DFT results

Calculations on La12In3Al (No. 123) with DFT-r2SCAN yield a density ρ of 6.55 g/cm³.
Calculations on Fe9(OH)27·5H2O (No. 1) with r2SCAN+U+rVV10 yield a density ρ of 2.82 g/cm³ and a formation energy with respect to competing phases of 46 meV per atom.
Calculations on calcium-intercalated graphite (CaC6) with r2SCAN+rVV10 yield a density ρ of 2.59 g/cm³, a formation energy with respect to competing phases of 31 meV per atom, a cohesive energy of 7.00 eV atom⁻¹ and a DOS(E_F) of 0.20 per eV per atom.
With DFT-r2SCAN, we obtain for Li2YAsO4 (No. 10) a density ρ of 4.435 g/cm³, an average distance from each atom to its closest neighbor of 2.200 angstrom, a unit-cell edge length a of 5.298 angstrom, a b-axis lattice constant of 3.262 angstrom, a c lattice constant of 5.567 angstrom and a ∠(a, c) of the conventional cell of 109.9 °.